Computed values

Task: estimate the DFT-HSE06 result for rhombohedral potassium lithium indium arsenide KLiInAs (space group #160).
Answer: computed band gap E_g 1.1 eV

Q: What does DFT-HSE06 give for orthorhombic NaLi₂PO₄ (space group #62)?
A: The computed band gap E_g is 7.2 eV.

Task: estimate the DFT-HSE06 result for trigonal Ba₆Ca₂ZnSe₃O₁₈ (space group #164).
Answer: computed band gap E_g 2.6 eV

Q: What does DFT-HSE06 give for triclinic americium zirconium oxide Am₄Zr₃O₁₂ (space group #2)?
A: The computed band gap E_g is 2.9 eV.